[r2SCAN with hybrid band edges] amorphous Nb0.8Sc0.2O2.3 on a GaN substrate (remark: a learned potential made the glass): valence band offset (barrier for holes) = 1.24 eV
[r2SCAN with hybrid band edges] amorphous Si0.9Nb0.1O2.05 on GaN (remark: a learned potential made the glass): valence band offset (barrier for holes) = 2.292 eV